Simulation summary

According to r²SCAN, KTl(BH₄)₂ (space group #166) has an electrons per atom (filled shells, K 3p) of 6.0, a band centre from the valence band top (filled shells, K 3p) of -11.64 eV, an electrons per atom (filled shells, Tl 6s) of 2.0, a band centre from the valence band top (filled shells, Tl 6s) of -2.28 eV, an electrons per atom (filled shells, Tl 6p) of 0.4 and a band centre from the valence band top (filled shells, Tl 6p) of -3.08 eV.

According to r2SCAN+rVV10, IBr₄ (space group #1) has an electrons per atom (filled shells, I 5p) of 4.5, a band centre from the valence band top (filled shells, I 5p) of -2.82 eV, an electrons per atom (filled shells, Br 4p) of 5.1 and a band centre from the valence band top (filled shells, Br 4p) of -2.01 eV.

According to r²SCAN, La₂Fe₂Ge₂N (space group #12) has an electrons per atom (filled shells, Ge 4s) of 1.4, a band centre from the Fermi level (filled shells, Ge 4s) of -8.71 eV, an electrons per atom (filled shells, Ge 4p) of 3.1, a band centre from the Fermi level (filled shells, Ge 4p) of -2.50 eV, an electrons per atom (filled shells, N 2p) of 4.1 and a band centre from the Fermi level (filled shells, N 2p) of -4.41 eV.

According to r²SCAN, CuNiSe3 (space group C2/m) has an electrons per atom (filled shells, Cu 3d) of 9.6, a band centre from the Fermi level (filled shells, Cu 3d) of -3.02 eV, an electrons per atom (filled shells, Ni 3d) of 8.6, a band centre from the Fermi level (filled shells, Ni 3d) of -2.77 eV, an electrons per atom (filled shells, Se 4p) of 4.4 and a band centre from the Fermi level (filled shells, Se 4p) of -3.54 eV.